DFT results

compound; symmetry; case; theory; remark; result
Ba3Cu2Mg2Sb4; P-3m1, No. 164; mobile holes (h⁺); HSE06+SOC; -; "(S²σ/τ)_max at T = 600 K subject to abs(S) ≥ 100 μV/K 5.0 ×10¹⁰ W/(m K² s); (S²σ/τ)_max at T = 900 K subject to abs(S) ≥ 100 μV/K 13 ×10¹⁰ W/(m K² s)"
AuGeLu; P63mc, No. 186; electron carriers; r2SCAN+SOC; The undoped crystal's own electrons and holes change the coefficient by 10 μV/K or more up to 10²¹ per cm³ at 300 K, up to 10²¹ at 600 K and up to 10²¹ at 900 K, and the second set's often at heavier doping and lower temperature too. Those values hang on the overlap, and on giving electrons and holes the same relaxation time. r2SCAN can close a real gap; "maximum power factor divided by relaxation time at 300 K 26 ×10¹⁰ W/(m K² s); maximum power factor divided by relaxation time at 600 K 53 ×10¹⁰ W/(m K² s); maximum power factor divided by relaxation time at 900 K 59 ×10¹⁰ W/(m K² s)"
Ba4OP2; Cmce, No. 64; mobile holes (h⁺); r2SCAN+SOC; The undoped crystal's own electrons and holes change the coefficient by 10 μV/K or more up to 10¹⁸ per cm³ at 900 K, and the second set's often at heavier doping and lower temperature too. Those values hang on the gap, and on giving electrons and holes the same relaxation time. r2SCAN usually makes a gap too narrow. HSE06 gives these bands a gap of 1.58 eV; "maximum power factor divided by relaxation time at 300 K 14 ×10¹⁰ W/(m K² s); maximum power factor divided by relaxation time at 600 K 24 ×10¹⁰ W/(m K² s)"
CaCuFS; P4/nmm, No. 129; mobile holes (h⁺); HSE06+SOC; -; "maximum power factor divided by relaxation time at 300 K 21 ×10¹⁰ W/(m K² s); maximum power factor divided by relaxation time at 600 K 37 ×10¹⁰ W/(m K² s); maximum power factor divided by relaxation time at 900 K 49 ×10¹⁰ W/(m K² s)"
Ge2Lu2O7; P41212, No. 92; electron carriers; r2SCAN+SOC; -; "maximum power factor divided by relaxation time at 300 K 2.7 ×10¹⁰ W/(m K² s); maximum power factor divided by relaxation time at 600 K 7.4 ×10¹⁰ W/(m K² s); maximum power factor divided by relaxation time at 900 K 14 ×10¹⁰ W/(m K² s)"
AsPRu; Pmn21, No. 31; mobile holes (h⁺); HSE06+SOC; -; "maximum power factor divided by relaxation time at 300 K 21 ×10¹⁰ W/(m K² s); maximum power factor divided by relaxation time at 600 K 70 ×10¹⁰ W/(m K² s); maximum power factor divided by relaxation time at 900 K 120 ×10¹⁰ W/(m K² s)"
stannite-type CuGaSe4Zn2; -; electron carriers; HSE06+SOC; -; "maximum power factor divided by relaxation time at 300 K 1.4 ×10¹⁰ W/(m K² s); maximum power factor divided by relaxation time at 600 K 3.9 ×10¹⁰ W/(m K² s); maximum power factor divided by relaxation time at 900 K 6.9 ×10¹⁰ W/(m K² s)"
H2Na2Pd; I4/mmm, No. 139; electron carriers; r2SCAN+SOC; The undoped crystal's own electrons and holes change the coefficient by 10 μV/K or more up to 10²⁰ per cm³ at 300 K, up to 10²⁰ at 600 K and up to 10²¹ at 900 K, and the second set's often at heavier doping and lower temperature too. Those values hang on the overlap, and on giving electrons and holes the same relaxation time. r2SCAN can close a real gap. HSE06 gives these bands no gap; "maximum power factor divided by relaxation time at 300 K 4.8 ×10¹⁰ W/(m K² s); maximum power factor divided by relaxation time at 600 K 15 ×10¹⁰ W/(m K² s); maximum power factor divided by relaxation time at 900 K 30 ×10¹⁰ W/(m K² s)"
As4BrKO6; P6/mmm, No. 191; electron carriers; HSE06+SOC; -; (S²σ/τ)_max at T = 300 K subject to abs(S) ≥ 100 μV/K 18 ×10¹⁰ W/(m K² s)
CaIn2P2; P63/mmc, No. 194; electron carriers; r2SCAN+SOC; The undoped crystal's own electrons and holes change the coefficient by 10 μV/K or more up to 10¹⁸ per cm³ at 900 K, and the second set's often at heavier doping and lower temperature too. Those values hang on the gap, and on giving electrons and holes the same relaxation time. r2SCAN usually makes a gap too narrow; "(S²σ/τ)_max at T = 300 K subject to abs(S) ≥ 100 μV/K 6.4 ×10¹⁰ W/(m K² s); (S²σ/τ)_max at T = 600 K subject to abs(S) ≥ 100 μV/K 49 ×10¹⁰ W/(m K² s)"
Rb2S3Si; C2/m, No. 12; electron carriers; HSE06+SOC; -; "maximum power factor divided by relaxation time at 300 K 4.9 ×10¹⁰ W/(m K² s); maximum power factor divided by relaxation time at 600 K 13 ×10¹⁰ W/(m K² s); maximum power factor divided by relaxation time at 900 K 19 ×10¹⁰ W/(m K² s)"
ordered MgSe0.5S0.5; P-4m2, No. 115; electron carriers; HSE06+SOC; -; "maximum power factor divided by relaxation time at 300 K 2.1 ×10¹⁰ W/(m K² s); maximum power factor divided by relaxation time at 600 K 7.7 ×10¹⁰ W/(m K² s); maximum power factor divided by relaxation time at 900 K 16 ×10¹⁰ W/(m K² s)"
F10HPPb2; P-1, No. 2; mobile holes (h⁺); r2SCAN+SOC; -; "maximum power factor divided by relaxation time at 300 K 7.5 ×10¹⁰ W/(m K² s); maximum power factor divided by relaxation time at 600 K 13 ×10¹⁰ W/(m K² s); maximum power factor divided by relaxation time at 900 K 15 ×10¹⁰ W/(m K² s)"
hexagonal perovskite Ba5Nb4O15; -; electron carriers; HSE06+SOC; -; "maximum power factor divided by relaxation time at 300 K 15 ×10¹⁰ W/(m K² s); maximum power factor divided by relaxation time at 600 K 34 ×10¹⁰ W/(m K² s); maximum power factor divided by relaxation time at 900 K 48 ×10¹⁰ W/(m K² s)"
Cu2S2SeZr; C2/m, No. 12; electron carriers; HSE06+SOC; -; "maximum power factor divided by relaxation time at 300 K 5.9 ×10¹⁰ W/(m K² s); maximum power factor divided by relaxation time at 600 K 15 ×10¹⁰ W/(m K² s); maximum power factor divided by relaxation time at 900 K 22 ×10¹⁰ W/(m K² s)"
orthorhombic PSi; Cmc21, No. 36; electron carriers; r2SCAN+SOC; -; "maximum power factor divided by relaxation time at 300 K 24 ×10¹⁰ W/(m K² s); maximum power factor divided by relaxation time at 600 K 59 ×10¹⁰ W/(m K² s); maximum power factor divided by relaxation time at 900 K 92 ×10¹⁰ W/(m K² s)"
monoclinic PdSe2; -; electron carriers; r2SCAN+SOC; The undoped crystal's own electrons and holes change the coefficient by 10 μV/K or more up to 10¹⁹ per cm³ at 300 K, up to 10²⁰ at 600 K and up to 10²⁰ at 900 K, and the second set's often at heavier doping and lower temperature too. Those values hang on the gap, and on giving electrons and holes the same relaxation time. r2SCAN usually makes a gap too narrow. HSE06 gives these bands a gap of 0.71 eV; "maximum power factor divided by relaxation time at 300 K 20 ×10¹⁰ W/(m K² s); maximum power factor divided by relaxation time at 600 K 48 ×10¹⁰ W/(m K² s); maximum power factor divided by relaxation time at 900 K 72 ×10¹⁰ W/(m K² s)"
PbSnTe2; R-3m, No. 166; mobile holes (h⁺); r2SCAN+SOC; The undoped crystal's own electrons and holes change the coefficient by 10 μV/K or more up to 10¹⁸ per cm³ at 300 K, up to 10¹⁹ at 600 K and up to 10²⁰ at 900 K, and the second set's often at heavier doping and lower temperature too. Those values hang on the gap, and on giving electrons and holes the same relaxation time. r2SCAN usually makes a gap too narrow. HSE06 gives these bands a gap of 0.06 eV; (S²σ/τ)_max at T = 300 K subject to abs(S) ≥ 100 μV/K 46 ×10¹⁰ W/(m K² s)
CaCu2O4; I41/a, No. 88; mobile holes (h⁺); r2SCAN+SOC; "The undoped crystal's own electrons and holes change the coefficient by 10 μV/K or more up to 10¹⁸ per cm³ at 600 K and up to 10¹⁹ at 900 K, and the second set's often at heavier doping and lower temperature too. Those values, of which some even have their sign reversed, hang on the gap, and on giving electrons and holes the same relaxation time. r2SCAN usually makes a gap too narrow; The holes are so heavy that they may hop rather than move in bands, which the calculation assumes"; "maximum power factor divided by relaxation time at 300 K 17 ×10¹⁰ W/(m K² s); maximum power factor divided by relaxation time at 600 K 17 ×10¹⁰ W/(m K² s); maximum power factor divided by relaxation time at 900 K 17 ×10¹⁰ W/(m K² s)"
BiFMgSr; P4/nmm, No. 129; mobile holes (h⁺); HSE06+SOC; -; "maximum power factor divided by relaxation time at 300 K 12 ×10¹⁰ W/(m K² s); maximum power factor divided by relaxation time at 600 K 29 ×10¹⁰ W/(m K² s); maximum power factor divided by relaxation time at 900 K 45 ×10¹⁰ W/(m K² s)"
A-type Pr2O3; P-3m1; holes; r2SCAN+SOC; -; "maximum power factor divided by relaxation time at 300 K 34 ×10¹⁰ W/(m K² s); maximum power factor divided by relaxation time at 600 K 55 ×10¹⁰ W/(m K² s); maximum power factor divided by relaxation time at 900 K 61 ×10¹⁰ W/(m K² s)"
Bi4Hf2Ni4Zr; I-42m, No. 121; mobile holes (h⁺); r2SCAN+SOC; The undoped crystal's own electrons and holes change the coefficient by 10 μV/K or more up to 10¹⁸ per cm³ at 600 K and up to 10²⁰ at 900 K, and the second set's often at heavier doping and lower temperature too. Those values, of which some even have their sign reversed, hang on the gap, and on giving electrons and holes the same relaxation time. HSE06 gives these bands a gap of 0.63 eV; "maximum power factor divided by relaxation time at 300 K 14 ×10¹⁰ W/(m K² s); maximum power factor divided by relaxation time at 600 K 31 ×10¹⁰ W/(m K² s); maximum power factor divided by relaxation time at 900 K 40 ×10¹⁰ W/(m K² s)"
AgCuIn2S4; I-42m, No. 121; electron carriers; r2SCAN+SOC; The undoped crystal's own electrons and holes change the coefficient by 10 μV/K or more up to 10¹⁸ per cm³ at 600 K and up to 10¹⁹ at 900 K, and the second set's often at heavier doping and lower temperature too. Those values hang on the gap, and on giving electrons and holes the same relaxation time. r2SCAN usually makes a gap too narrow. HSE06 gives these bands a gap of 1.09 eV; "maximum power factor divided by relaxation time at 300 K 1.1 ×10¹⁰ W/(m K² s); maximum power factor divided by relaxation time at 600 K 3.2 ×10¹⁰ W/(m K² s); maximum power factor divided by relaxation time at 900 K 6.2 ×10¹⁰ W/(m K² s)"
As4Ba2CaGa2; C2/m, No. 12; mobile holes (h⁺); HSE06+SOC; -; "maximum power factor divided by relaxation time at 300 K 17 ×10¹⁰ W/(m K² s); maximum power factor divided by relaxation time at 600 K 37 ×10¹⁰ W/(m K² s); maximum power factor divided by relaxation time at 900 K 50 ×10¹⁰ W/(m K² s)"